DFT-LDA gives cubic TiNbAl2 (Fm-3m) an enthalpy of formation of -0.15 eV per atom.